| Formula | Space group | Theory | Remark | Result |
|---|---|---|---|---|
| orthorhombic Pt2CuGa | Cmmm | rev-vdW-DF2 | - | unit cell volume 114.8 Å³; number of formula units Z 2 |
| triclinic AlInGa2S4Se2 | P1 | vdW-DF2 | - | unit cell volume 261.9 Å³; number of atoms in the cell 10 |
| L10 CoPt | P4/mmm | PBEsol | - | unit cell volume 25.88 Å³; number of atoms in the cell 2 |
| TbTh2Al6 | P6/mmm | r²SCAN | - | unit cell volume (18 atoms) 403.0 Å³ |
| In4Se3 | Pnnm | r²SCAN | - | unit cell volume (Z = 4) 801.1 Å³; volume per atom 28.61 Å³ |
| orthorhombic La3Pt4Sb4 | Immm | r²SCAN | - | unit cell volume 543.0 Å³; number of atoms in the cell 22 |
| triclinic KMoS2 | P-1 | SevenNet-l3i5 (machine-learned potential) | doubtful | unit cell volume 318.3 Å³; number of atoms in the cell 16; volume per atom 19.89 Å³ |
| tetragonal Cd3SnTe4 | P4/mmm | PET-OMAD-S (machine-learned potential) | - | unit cell volume (Z = 1) 222.9 Å³ |